Computed values

- Cd3Mg2SeTe4 [R3m]: MACE-MPA-0 (machine-learned potential) Voigt–Reuss–Hill shear modulus 12.37 GPa, Hill-averaged Young's modulus 33.16 GPa, second-order elastic constant C11 55.03 GPa, second-order elastic constant C12 26.46 GPa, second-order elastic constant C13 22.17 GPa, second-order elastic constant C33 60.92 GPa
- Fe3MnCo4 [Im-3m]: PET-OMat-S (machine-learned potential) Voigt–Reuss–Hill shear modulus 87.24 GPa, Hill-averaged Young's modulus 225.1 GPa, largest normal-mode wavenumber at the simulation cell's Brillouin-zone center 306.2 1/cm, mixing enthalpy with respect to Pm-3m CoFe and Pm-3m CoMn -2.493 meV per atom, Poisson's ratio (Hill) 0.290, aggregate compressional wave velocity VP 6.003 km/s